Calculated properties

Q: What does HSE06 hybrid DFT give for MgTeO4 (#14)?
A: The calculated minimum direct band gap is 3.30 eV, the calculated E_gap with SO coupling is 3.31 eV and the calculated min. direct gap (incl. SOC) is 3.31 eV.

Q: What does HSE06 fit to orders, Monte Carlo give for calcite-type FeBO3 (#167) (transition: Néel)?
A: The Néel temperature from HSE06 energy mapping is 269 K.
Experimentally, it has a Néel temperature of 348 K.

Q: What does DFT (PBEsol) give for a vanadium-on-Zr substitution in a sheet of ZrTiI4 (substitution level 1/6)?
A: The net spin magnetic moment per cell is 3 Bohr magnetons and the maximum atom-resolved spin moment is 2.283 Bohr magnetons.

Task: estimate the r2SCAN+rVV10 result for Cr3Ti2WO16 (#11).
Answer: volume 13.4 Å³ per atom

Task: estimate the r2SCAN meta-GGA result for SrMgCu (#12).
Answer: shear modulus of elasticity 12.0 GPa, tensile modulus 31.7 GPa, Poisson's ratio ν 0.32, density 3.58 g/cc, B 29.8 GPa and universal anisotropy 4.2

Q: What does r2SCAN meta-GGA give for Sr2Pd6AuGe (#12)?
A: The interband contribution to ε_2 at 0.5 eV is 38, the interband contribution to ε_2 at 0.75 eV is 24, the interband contribution to ε_2 at 1 eV is 18, the interband contribution to ε_2 at 1.25 eV is 17, the interband contribution to ε_2 at 1.5 eV is 20 and the interband contribution to ε_2 at 2 eV is 21.

Q: What does HSE06 hybrid DFT give for Ba2CeThN4 (#10)?
A: The calculated minimum direct band gap is 0.94 eV, the calculated E_gap with SO coupling is 0.62 eV and the calculated min. direct gap (incl. SOC) is 0.62 eV.

Q: What does DFT (PBEsol) give for CrMoCN(11-20) (#156) (5.6 Å slab)?
A: The density of states N(E) averaged over approximately E_F ± 0.2 eV is 0.819 states/eV per atom.

Task: estimate the HSE06 hybrid DFT result for olivine-type CaYGaO4(100) (#62) (O-terminated, with 2 Ca beneath, from the bulk band edges).
Answer: surface IP 6.30 eV

Task: estimate the r2SCAN meta-GGA result for Ba2Pt3SnO12 (#8).
Answer: density of states at the Fermi level with spin-orbit coupling 0.35 per eV per atom

Task: estimate the r2SCAN meta-GGA result for MgZrIn2 (Cmmm).
Answer: volume-normalised absorption cross-section of a small spherical particle in water over 400–700 nm 13 μm²/μm³ and volume-normalised absorption cross-section of a small spherical particle in water over 700–1350 nm 5.1 μm²/μm³

Q: What does DFT (PBEsol) give for CaLaLiS3 (#12) (keeping the CaYLiS3 lattice)?
A: The lowest optical phonon frequency at Γ (imaginary shown as negative) is 59.86 1/cm, the direction-averaged optical dielectric constant is 6.614 and the long-wavelength index of refraction (isotropic average) is 2.572.